Calculated properties

Q: What does r2SCAN give for Lu3Ge4 (Cmcm)?
A: The CIE 1976 lightness is 77, the a* value is 2, the colour coordinate b* is 1 and the C* (CIELAB color) is 2.

Task: estimate the r2SCAN result for TmTl3 (Pm-3m).
Answer: CIE 1976 lightness 89, a* value 1, colour coordinate b* 6 and C* (CIELAB color) 6

Q: What does r2SCAN give for tetragonal MnCo5Al4 (P4/mmm, no. 123)?
A: The CIE 1976 lightness is 73, the a* value is 1, the colour coordinate b* is 0.00 and the C* (CIELAB color) is 1.

Task: estimate the r2SCAN result for trigonal SrPdPt2Si2 (P-3m1, no. 164).
Answer: CIE 1976 lightness 83, a* value -5, colour coordinate b* 14 and C* (CIELAB color) 15

Q: What does r2SCAN give for tetragonal Ti2Ni9As (P4/mmm, no. 123)?
A: The CIE 1976 lightness is 82, the a* value is 1, the colour coordinate b* is -1 and the C* (CIELAB color) is 1.

Q: What does r2SCAN give for tetragonal Ca2Pd4ZnSb3 (P-4m2, no. 115)?
A: The CIE 1976 lightness is 78, the a* value is -2, the colour coordinate b* is 13 and the C* (CIELAB color) is 13.

Task: estimate the r2SCAN result for tetragonal BaSr2LaPt (P4/mmm, no. 123).
Answer: CIE 1976 lightness 77, a* value -3, colour coordinate b* 6 and C* (CIELAB color) 7

Task: estimate the r2SCAN+rVV10 result for orthorhombic CaPdBi2 (Cmcm, no. 63).
Answer: CIE 1976 lightness 76, a* value 3, colour coordinate b* 1 and C* (CIELAB color) 3

Task: estimate the r2SCAN result for orthorhombic SrPd2Al10 (Cmcm, no. 63).
Answer: CIE 1976 lightness 86, a* value 1, colour coordinate b* 0.00 and C* (CIELAB color) 1

Q: What does r2SCAN give for rhombohedral Zr2Co3Ge (R-3m, no. 166)?
A: The CIE 1976 lightness is 80, the a* value is 0.00, the colour coordinate b* is -3 and the C* (CIELAB color) is 3.

Q: What does r2SCAN give for Mg2ZnGa2 (Amm2)?
A: The CIE 1976 lightness is 92, the a* value is 0.00, the colour coordinate b* is 0.00 and the C* (CIELAB color) is 0.00.

Q: What does r2SCAN+rVV10 give for Sn2PTe (R-3m)?
A: The CIE 1976 lightness is 88, the a* value is 2, the colour coordinate b* is 2 and the C* (CIELAB color) is 3.

Q: What does r2SCAN give for monoclinic BaMg3Pb2 (C2/m, no. 12)?
A: The CIE 1976 lightness is 80, the a* value is 0.00, the colour coordinate b* is -1 and the C* (CIELAB color) is 1.

Task: estimate the r2SCAN result for La4Ag2ZnAl (R-3m).
Answer: CIE 1976 lightness 80, a* value -3, colour coordinate b* 1 and C* (CIELAB color) 3

Q: What does r2SCAN give for tetragonal Zr2Pd9In (P4/mmm, no. 123)?
A: The CIE 1976 lightness is 83, the a* value is -1, the colour coordinate b* is -2 and the C* (CIELAB color) is 2.

Task: estimate the r2SCAN result for rhombohedral Mg4ZnSn (R-3m, no. 166).
Answer: CIE 1976 lightness 72, a* value -5, colour coordinate b* -20 and C* (CIELAB color) 21